With DFT (r2SCAN), we obtain for the Hf–Hf complex (HfIn–HfIn) in bixbyite In2O3 [Ia-3] a binding energy E_b (> 0 is attractive) for (Hf_{In}–Hf_{In})^{2+} from Hf_{In}^{1+} + Hf_{In}^{1+} of -0.29 eV. With DFT (r2SCAN), we obtain for tetragonal Ti5Ru3 [P4/mmm] a density of states at the Fermi level of 0.65 per eV per atom. Calculations on rhombohedral Sr2TmBiO6 [R-3] with DFT (r2SCAN) yield an effective mass of conduction electrons within the a–b plane of 0.57 m0 and an electron effective mass along c of 0.51 m0. Calculations on tetragonal Ba2OTe(001) with a cubic V3Ge(100) overlayer with r²SCAN+rVV10 (remark: this method failed a lab check: work of separation) yield a work of interfacial separation of 0.93 J/m^2.